First-principles data

monoclinic ordered In₀.₆Ga₀.₄As₀.₄P₀.₂Sb₀.₄ in C2 | r²SCAN | ΔHf -0.29 eV per atom
tetragonal O₉S₂Sb₂ in P4₁2₁2 | r²SCAN | vib. free energy (50 K) 85 meV per atom | vib. free energy (100 K) 82 meV per atom | vib. free energy (200 K) 70 meV per atom | vib. free energy (298 K) 51 meV per atom | vib. free energy (600 K) -38 meV per atom | vib. free energy (1000 K) -209 meV per atom